First-principles data

Crystal; Symmetry; Functional; Remark; Result
Sc2FeAl3; P63/mmc; r²SCAN; -; "scandium 3d occupation number per atom 1.8; normalized first moment of the occupied Sc 3d projected density of states about EF -1.59 eV; iron 3d occupation number per atom 6.7; normalized first moment of the occupied Fe 3d projected density of states about EF -2.48 eV; aluminum 3p occupation number per atom 2.6; normalized first moment of the occupied Al 3p projected density of states about EF -3.12 eV"
Y2Pt9Ge; P4/mmm; r²SCAN; metallic, and in good metals electrons carry most of the heat; "bulk-to-shear modulus ratio 3.22; longitudinal wave velocity 4.08 km s⁻¹; transverse speed of sound 1.91 km s⁻¹; mean sound velocity vm 2.15 km s⁻¹; T_Debye 252 K; minimum lattice thermal conductivity κ_min 0.68 W m⁻¹ K⁻¹"
Ti6Al2O; Fm-3m; r²SCAN; -; "zz component of the Ti electric-field-gradient tensor in its principal axis system -4.16 ×10²¹ V/m²; asymmetry parameter of the electric field gradient at Ti 0.00; absolute value of the nuclear quadrupole coupling constant of titanium 24.8 MHz; frequency of the uppermost Ti NQR line 5.32 MHz; zz component of the Al electric-field-gradient tensor in its principal axis system 0.00 ×10²¹ V/m²; zz component of the O electric-field-gradient tensor in its principal axis system 0.00 ×10²¹ V/m²"
C4H6PtS6; P21/c; r2SCAN+rVV10; -; normalized first moment of the occupied S 3p projected density of states about the VBM -4.18 eV